Calculated properties

Compound & Symmetry & experimental value & Functional & Result \\
\hline
Heusler ScPd$_{2}$In & - & - & r2SCAN meta-GGA & mass per unit volume 8.88 g/cm³; cohesive energy per atom 4.54 eV/atom; DOS at E$_{F}$ 0.48 per eV per atom \\
CoMn$_{2}$O$_{4}$ & Fddd, no. 70 & - & r²SCAN+U & mass per unit volume 5.07 g/cm³; formation energy with respect to competing phases -29 meV per atom \\
Cu$_{2}$ZrTe$_{3}$ & C2/m, no. 12 & - & r2SCAN meta-GGA & mass per unit volume 6.54 g/cm³; formation energy with respect to competing phases -45 meV per atom; cohesive energy per atom 3.99 eV/atom \\
LaI$_{2}$ & I4/mmm, no. 139 & - & r²SCAN+rVV10 & mass per unit volume 6.01 g/cm³; formation energy with respect to competing phases 9 meV per atom; cohesive energy per atom 4.02 eV/atom; DOS at E$_{F}$ 0.38 per eV per atom \\
ordered Sn$_{0.5}$Ge$_{0.5}$O & P2$_{1}$, no. 4 & - & vdW-DF3-opt2 & mass per unit volume 5.26 g/cm³; formation energy with respect to competing phases 34 meV per atom \\
NaAs$_{4}$O$_{6}$Br & C2/m, no. 12 & - & r²SCAN+rVV10 & mass per unit volume 4.08 g/cm³; cohesive energy per atom 4.04 eV/atom \\
Cu2ZnSiSe4 & Pmn21 & density = 5.25 g/cm³ (orthorhombic wurtz-stannite, calculated from X-ray cell) & r2SCAN meta-GGA & mass per unit volume 5.27 g/cm³; formation energy with respect to competing phases 4 meV per atom; cohesive energy per atom 3.49 eV/atom \\
LaRuSi & P4/nmm, no. 129 & - & r2SCAN meta-GGA & mass per unit volume 6.87 g/cm³; formation energy with respect to competing phases -39 meV per atom; DOS at E$_{F}$ 0.72 per eV per atom \\
BaMgPb & P4/nmm, no. 129 & - & DFT (PBE) & mass per unit volume 5.87 g/cm³; formation energy with respect to competing phases -96 meV per atom; cohesive energy per atom 2.61 eV/atom; DOS at E$_{F}$ 0.12 per eV per atom \\
TiNbCl & P$\bar{3}$m1, no. 164 & - & vdW-DF-cx & mass per unit volume 5.33 g/cm³; DOS at E$_{F}$ 0.58 per eV per atom \\
As2NH3I4 & P1 & - & r²SCAN+D4 & mass per unit volume 3.96 g/cm³; formation energy with respect to competing phases 72 meV per atom \\
Hf2GeO6 & P21/c & - & DFT (PBE) & mass per unit volume 8.59 g/cm³; formation energy with respect to competing phases 62 meV per atom; cohesive energy per atom 6.70 eV/atom \\
Mn3FeIr6 & I4/mmm & - & r2SCAN meta-GGA & mass per unit volume 16.67 g/cm³; formation energy with respect to competing phases 42 meV per atom; cohesive energy per atom 6.00 eV/atom; DOS at E$_{F}$ 0.75 per eV per atom \\
ZnPt(CN)$_{2}$ & Cmc2$_{1}$, no. 36 & - & r2SCAN meta-GGA & mass per unit volume 5.35 g/cm³; formation energy with respect to competing phases 294 meV per atom; cohesive energy per atom 5.25 eV/atom \\
MgGa$_{2}$Te$_{2}$Se$_{2}$ & P1, no. 1 & - & r²SCAN+rVV10 & mass per unit volume 4.80 g/cm³; cohesive energy per atom 3.35 eV/atom \\
InVMoO$_{7}$ & R3m, no. 160 & - & r2SCAN meta-GGA & mass per unit volume 2.94 g/cm³; formation energy with respect to competing phases 24 meV per atom; cohesive energy per atom 5.43 eV/atom \\
CsBaICl$_{2}$ & Pnma, no. 62 & - & DFT (PBE) & mass per unit volume 3.68 g/cm³; formation energy with respect to competing phases 51 meV per atom; cohesive energy per atom 3.51 eV/atom \\
Ta$_{2}$VWC$_{2}$ & P3m1, no. 156 & - & DFT (PBEsol) & mass per unit volume 13.68 g/cm³; mean nearest-neighbor separation 2.111 Å; unit-cell parameter a 3.035 Å; c 9.442 Å; mean W-site bond distance (CN = 3) 2.118 Å \\
PaGeSb & P4/nmm, no. 129 & - & r2SCAN meta-GGA & mass per unit volume 9.66 g/cm³; cohesive energy per atom 4.69 eV/atom; DOS at E$_{F}$ 0.578 per eV per atom \\
MoO$_{3}$ & Pm, no. 6 & MoO3 (molybdite, orthorhombic, Pnma): density = 4.692 g/cm³ (294 K); MoO3 (orthorhombic, Pnma): cohesive energy = 2136 kJ/mol (atomization energy at 0 K) & r²SCAN+rVV10 & mass per unit volume 4.43 g/cm³; formation energy with respect to competing phases 47 meV per atom; cohesive energy per atom 5.68 eV/atom \\
KCuTi$_{2}$Se$_{4}$ & R$\bar{3}$m, no. 166 & - & r2SCAN meta-GGA & mass per unit volume 5.12 g/cm³; cohesive energy per atom 4.15 eV/atom; DOS at E$_{F}$ 0.28 per eV per atom \\
ScZrAsTe & R3m & - & r2SCAN meta-GGA & mass per unit volume 6.26 g/cm³; cohesive energy per atom 5.09 eV/atom; DOS at E$_{F}$ 0.06 per eV per atom \\
Mn2VMoO6 & P1 & - & r²SCAN+U & mass per unit volume 5.38 g/cm³; formation energy with respect to competing phases 60 meV per atom \\
ilmenite-type CaSnO$_{3}$ & - & CaSnO3 (perovskite type, Pnma): density = 5.572 g/cm³ (X-ray cell volume) & r2SCAN meta-GGA & mass per unit volume 5.14 g/cm³; cohesive energy per atom 5.26 eV/atom \\